With r²SCAN, we obtain for ScMg3 (#123) (remark: metallic, and in good metals electrons carry most of the heat) a Pugh's ratio B/G of 1.87, a compressional wave velocity of 5.93 km/s, a transverse acoustic velocity of 3.31 km/s, a mean sound speed of 3.69 km/s, a Θ_D of 386 K and a minimum phonon thermal conductivity of 0.86 W/m·K.

With MACE-MPA-0 (machine-learned potential), we obtain for ordered Mg0.2Hg0.8Se0.4Te0.6 (#160) (same cell size and shape as CdHg4Se2Te3) a min. optical phonon freq. at Γ (imag. as negative) of 17.54 1/cm.

Calculations on PaCl3 (#63) with r²SCAN+rVV10 yield a volume per atom of 29.0 Å^3/atom.

With r²SCAN with HSE06's shift, we obtain for amorphous GeSbTe (atomic ratio Ge:Sb:Te = 21:17:62) (remark: a learned potential made the glass) a refractive index (1550 nm) of 4.881.

Calculations on YNbB4 (#191) with r²SCAN yield a main component V_zz of the EFG tensor at B of 0.13 ×10²¹ V/m², an EFG asymmetry parameter η at the B site of 0.00, an absolute value of eQV_zz/h at the boron nucleus of 0.129 MHz and a highest nuclear quadrupole resonance frequency of boron of 0.065 MHz.

Calculations on amorphous Si–Ca–O–N (36.6 at.% Si, 2.8 at.% Ca, 29.7 at.% O and 30.9 at.% N) with r²SCAN+rVV10 (remark: a learned potential made the glass) yield a ρ of 2.701 g/cm^3, a modulus of elasticity in tension of 141.693 GPa, an average number of nearest neighbors per cation of 4.146, a mean bond length ⟨d⟩ of 1.780 Å and a ΔE_form of -1.920 eV/atom.

With r²SCAN, we obtain for Sr2Zn2Ge (#12) a worst-axis ρ_0λ of 62.6 ×10⁻¹⁶ Ω m².

With r²SCAN, we obtain for a (114) slab of Mg3Pd4Ga (#139) (Mg3Pd4Ga termination above Mg3Pd4Ga) a Pd surface-atom displacement along the outward normal, referenced to the slab center of -0.17 Å and a Ga surface-atom displacement along the outward normal, referenced to the slab center of -0.05 Å.